- Y4OsCl4 (C2/c, No. 15): r²SCAN+rVV10 formation energy per atom -1.79 eV per atom
- MnRh2Cd4 (P4/mmm): DFT (PBEsol) cell volume per atom 17.9 Å3/atom
- ZnIn2Te3Se (P1, No. 1), Se vacancy: r²SCAN+rVV10 with HSE06 band edges (remark: further charges may be stable) ε(2+/0) − Ev 0.14 eV, Ec − ε(2+/0) 1.51 eV, ε(0/2-) − Ev 1.44 eV, Ec − ε(0/2-) 0.20 eV
- VO2 (Pca21, No. 29): r²SCAN+U hole eff. mass (b direction) 1.4 m0, effective hole mass along the crystallographic c axis 2.5 m0, a-axis hole mass mh,a 6.5 m0